monoclinic CeAgF5 (C2/c); HSE06; calculated Eg (direct) 2.44 eV; calculated electronic band gap Eg with SOC included 2.27 eV; calculated SOC-corrected minimum direct gap 2.27 eV